DFT results

Ti33.33O66.67 glass, point defect S_O by DFT-HSE06 (remark: this method missed its lab check; a learned potential made the glass) → SD of vertical charge transition level from E_VBM across defect sites (q: +1 → +2) 1.10 eV, SD of vertical charge transition level from E_VBM across defect sites (q: +1 → 0) 0.32 eV, SD of vertical charge transition level from E_VBM across defect sites (q: 0 → +1) 0.37 eV, SD of vertical charge transition level from E_VBM across defect sites (q: -1 → 0) 0.08 eV
Y40O60 glass, point defect Gd_Y by DFT-HSE06 (remark: this method missed its lab check; a learned potential made the glass) → SD of vertical charge transition level from E_VBM across defect sites (q: +1 → 0) 0.03 eV
Hf33.33O66.67 glass, point defect Au_i by DFT-HSE06 (remark: this method missed its lab check; a learned potential made the glass) → SD of vertical charge transition level from E_VBM across defect sites (q: +3 → +2) 0.44 eV, SD of vertical charge transition level from E_VBM across defect sites (q: +2 → +3) 0.46 eV, SD of vertical charge transition level from E_VBM across defect sites (q: +2 → +1) 0.46 eV, SD of vertical charge transition level from E_VBM across defect sites (q: +1 → +2) 0.12 eV, SD of vertical charge transition level from E_VBM across defect sites (q: +1 → 0) 0.29 eV, SD of vertical charge transition level from E_VBM across defect sites (q: 0 → +1) 0.39 eV
W25O75 glass, point defect Ag_i by DFT-HSE06 (remark: this method missed its lab check; a learned potential made the glass) → SD of vertical charge transition level from E_VBM across defect sites (q: +2 → +1) 0.18 eV
Si42.86N57.14 glass, point defect Na_Si by DFT-HSE06 (remark: this method missed its lab check in oxides; a learned potential made the glass) → SD of vertical charge transition level from E_VBM across defect sites (q: -2 → -3) 0.53 eV, SD of vertical charge transition level from E_VBM across defect sites (q: -3 → -2) 0.45 eV